Crystal & Symmetry & Functional & Result \\
\hline
tetragonal Zn2TaSi & P4/mmm & r2SCAN+D3(BJ)-ATM & conventional cell volume (Z = 1) 57.24 Å³ \\
tetragonal Sn2SrCaO6 & P4/mmm & rigid-ion Morse (force field) & cell volume V 132.0 Å³; number of formula units Z 1 \\
tetragonal Na3PS4 & P-42_1c & r2SCANh & cell volume V (Z = 2) 340.3 Å³ \\
tetragonal Cu4Ti3 & I4/mmm & DFT-LDA & cell volume V 182.4 Å³; number of formula units Z 2 \\
tetragonal Co2B & I4/mcm & r²SCAN & unit cell volume (12 atoms) 103.2 Å³; volume per atom 8.600 Å³ \\
tetragonal Pt8Zr & I4/mmm & GFN1-xTB (tight binding) & unit cell volume (18 atoms) 323.7 Å³ \\
monoclinic In3Au2Ba & C2/m & r²SCAN & unit cell volume 930.6 Å³; number of atoms in the cell 36 \\
orthorhombic FeNi3 & Pmmn & MACE-MPA-0 (machine-learned potential) & unit cell volume (8 atoms) 89.06 Å³ \\
tetragonal CoRhSrP2 & I-4m2 & DFT-LDA & unit cell volume 165.5 Å³; number of formula units Z 2; volume per atom 16.55 Å³ \\
ω-Ti & - & GGA-PBE & volume of the unit cell 51.32 Å³; number of atoms in the cell 3 \\
AlInSi2S6 & Cm & r2SCAN+D3(BJ) & conventional cell volume 417.4 Å³; number of atoms in the cell 20 \\
tetragonal Sr3BaCl4I4 & I4mm & DFT-LDA & unit cell volume 808.1 Å³; number of atoms in the cell 24 \\